DFT results

[r2SCAN+U] FeSb₃(PO₄)₆ (R3, rhombohedral): shortest P–O bond length = 1.48 Å, shortest Sb–O bond length = 1.96 Å, shortest Fe–O bond length = 1.97 Å
[r2SCAN+rVV10] Ba₈RhAg₂ (C2/m, monoclinic): shortest Ag–Ag distance = 2.88 Å, shortest Ba–Rh bond length = 2.96 Å, shortest Ba–Ag bond length = 3.33 Å
[r2SCAN meta-GGA] V₂NiPt₆ (Fmmm, orthorhombic): shortest V–Pt bond length = 2.61 Å, shortest Ni–Pt bond length = 2.63 Å
[r2SCAN+rVV10] TaS₃ (C2/m, monoclinic): shortest S–S distance = 2.09 Å, shortest Ta–S bond length = 2.45 Å
[r2SCAN+rVV10] C15H19AgBrN3O (P-1): shortest C–H bond length = 1.08 Å, shortest C–O bond length = 1.22 Å, shortest C–N bond length = 1.30 Å, shortest C–C distance = 1.39 Å, shortest Ag–C bond length = 2.08 Å, shortest Ag–Br bond length = 2.52 Å
[r2SCAN+rVV10] Rb₂SnBrCl₅ (I4mm, tetragonal): shortest Sn–Cl bond length = 2.44 Å, shortest Sn–Br bond length = 2.59 Å, shortest Rb–Br bond length = 3.58 Å
[r2SCAN meta-GGA] Sc₂PtSi₂ (Immm, orthorhombic): shortest Si–Si distance = 2.39 Å, shortest Pt–Si bond length = 2.42 Å, shortest Sc–Si bond length = 2.84 Å
[r2SCAN meta-GGA] Cu₂Cr₃NbS₈ (P222₁, orthorhombic): shortest Cu–S bond length = 2.24 Å, shortest Cr–S bond length = 2.37 Å, shortest Nb–S bond length = 2.40 Å
[r2SCAN meta-GGA] Y3IrAl3SnSi (P-6): shortest Ir–Al bond length = 2.66 Å, shortest Al–Si bond length = 2.78 Å, shortest Al–Sn bond length = 2.86 Å, shortest Y–Ir bond length = 2.89 Å
[r2SCAN meta-GGA] LaScNi₂As₂ (P-3m1, trigonal): shortest Ni–As bond length = 2.36 Å, shortest Sc–Ni bond length = 2.80 Å, shortest La–As bond length = 3.13 Å
[r2SCAN meta-GGA] Ba3Gd4O9 (R32): shortest Gd–O bond length = 2.24 Å, shortest Ba–O bond length = 2.63 Å
[r2SCAN meta-GGA] HfTiFe2 (Cmcm): shortest Ti–Fe bond length = 2.57 Å, shortest Hf–Fe bond length = 2.60 Å
[r2SCAN meta-GGA] Y₃Ag (P4/mmm, tetragonal): shortest Y–Ag bond length = 3.14 Å, shortest Y–Y distance = 3.60 Å
[r2SCAN meta-GGA] Am(CO3)F (P-62m): shortest C–O bond length = 1.28 Å, shortest Am–F bond length = 2.31 Å
[r2SCAN+rVV10] Y₅Mn₂Te₂ (Cmcm, orthorhombic): shortest Mn–Mn distance = 2.44 Å, shortest Y–Mn bond length = 3.01 Å, shortest Y–Te bond length = 3.16 Å
[r2SCAN+rVV10] Cs₅KI₆ (C2/m, monoclinic): shortest K–I bond length = 3.60 Å, shortest Cs–I bond length = 3.79 Å
[r2SCAN meta-GGA] PrPd₂Si₂ (I4/mmm, tetragonal): shortest Si–Si distance = 2.40 Å, shortest Pd–Si bond length = 2.48 Å, shortest Pr–Si bond length = 3.23 Å
[r2SCAN+rVV10] Sr₂U₃S₈ (C2/m, monoclinic): shortest U–S bond length = 2.65 Å, shortest Sr–S bond length = 2.96 Å
[r2SCAN+rVV10] NaTl₂PbBr₅ (Cmc2₁, orthorhombic): shortest Na–Br bond length = 2.74 Å, shortest Pb–Br bond length = 2.95 Å, shortest Tl–Br bond length = 3.22 Å
[r2SCAN meta-GGA] Cu₃Nb(PO₄)₄ (Pm, monoclinic): shortest P–O bond length = 1.48 Å, shortest Cu–O bond length = 1.84 Å, shortest Nb–O bond length = 1.86 Å
[r2SCAN+U] RbCeScCl₆ (C2/c, monoclinic): shortest Sc–Cl bond length = 2.55 Å, shortest Ce–Cl bond length = 2.79 Å, shortest Rb–Cl bond length = 3.29 Å
[r2SCAN meta-GGA] Y2Co3Ru3B4 (P2/m): shortest Co–B bond length = 2.10 Å, shortest Ru–B bond length = 2.17 Å, shortest Y–B bond length = 2.95 Å
[r2SCAN+rVV10] C24H12F8I2N6O2 (P-1): shortest C–I bond length = 2.11 Å
[r2SCAN+rVV10] HgCd₄S₅ (R3m, rhombohedral): shortest Cd–S bond length = 2.53 Å, shortest Hg–S bond length = 2.55 Å